Computed values

crystal	space group	case	functional	result
KF·2H2O	Pmc21	interstitial F, in the growth that favours it most	r2SCAN+rVV10 with HSE06 band edges	formation energy for E<sub>F</sub> in the middle of the band gap 1.15 eV
PbTi<sub>2</sub>O<sub>6</sub>	C2/m, #12	(001)-oriented surface, terminated by O over Ti, from the bulk band edges	HSE06 hybrid DFT	surface electron affinity 5.92 eV